Simulation summary

PBE gives Ti$_4$CrAs (space group P4/mcc) a total spin moment of 0.00 μB per formula unit.

HSE06 gives Co$_3$In$_2$O$_8$ (space group C2/m) a total spin moment of 1.00 μB per formula unit.

r2SCAN predicts that Ti$_3$V$_3$Au$_2$ (space group Pmm2) has a total spin moment of 0.71 μB per formula unit.

r2SCAN gives Hf$_3$ZrO$_8$ (space group I$\bar{4}$2m) a total spin moment of 0.00 μB per formula unit.

PBE predicts that RhCoAl2 (space group P4/mmm) has a total spin moment of 0.24 μB per formula unit.

r2SCAN gives Pt$_3$Fe$_3$Cu$_2$ (space group Cmmm) (remark: another spin order may be lower) a total spin moment of 10.62 μB per formula unit.

r2SCAN gives ScCrO$_4$ (space group I4$_1$/amd) a total spin moment of 1.00 μB per formula unit.

r2SCAN gives Mg$_2$Sc$_2$O$_5$ (space group P2$_1$/c) a total spin moment of 0.00 μB per formula unit.